Computed values

monoclinic NbPdTe2 (P21/c) by r2SCAN+rVV10 => exfoliation energy normalised by in-plane area 24.8 meV/Å², non-dispersion part of the exfoliation energy 6.36 meV/Å²
orthorhombic LuSeAt (Pmmn) by r2SCAN+rVV10 => exfoliation energy normalised by in-plane area 13.8 meV/Å², exfoliation energy per atom 53 meV/atom, monolayer ionization energy 6.03 eV, monolayer EA 3.58 eV
monoclinic ThSe2Cl2 (C2/m) by r2SCAN+rVV10 => exfoliation energy normalised by in-plane area 13.7 meV/Å², exfoliation energy per atom 64 meV/atom, monolayer ionization energy 6.24 eV
rhombohedral CaSn3Cl8 (R-3m) by r2SCAN+rVV10 => exfoliation energy normalised by in-plane area 11.3 meV/Å², exfoliation energy per atom 60 meV/atom, monolayer ionization energy 6.90 eV
monoclinic GeNbTe6 (C2/m) by r2SCAN+rVV10 => exfoliation energy normalised by in-plane area 22.4 meV/Å²